Computed values

r2SCAN with spin-orbit coupling run on NiCs2As2 [Cmcm, No. 63] finished: valence-band-edge spin splitting calculated with r²SCAN = 0.000 meV, valence-band-edge Rashba constant calculated with r²SCAN = 0.00 eV Å, conduction-band-edge spin splitting calculated with r²SCAN = 0.000 meV, Rashba coupling strength αR at the bottom of the conduction band in r2SCAN = 0.00 eV Å, r2SCAN VBM valley splitting = 0.000 meV
r2SCAN with spin-orbit coupling run on Rb2AgPdCl5 [P4/mmm] finished: valence-band-edge spin splitting calculated with r²SCAN = 0.000 meV, valence-band-edge Rashba constant calculated with r²SCAN = 0.00 eV Å, conduction-band-edge spin splitting calculated with r²SCAN = 0.000 meV, Rashba coupling strength αR at the bottom of the conduction band in r2SCAN = 0.00 eV Å, r2SCAN VBM valley splitting = 0.000 meV